DFT results

PBEsol with spin–orbit coupling predicts that Mg4IrCu (I422) has a T_c assuming an effective Coulomb repulsion μ* of 0.10 of 0.00 K and a T_c assuming an effective Coulomb repulsion μ* of 0.16 of 0.00 K.
r2SCAN meta-GGA predicts that monoclinic zirconium titanium telluride (ZrTiTe₄) (P2/m) has a T_c assuming an effective Coulomb repulsion μ* of 0.10 of 0.23 K and a T_c assuming an effective Coulomb repulsion μ* of 0.16 of 0.00 K.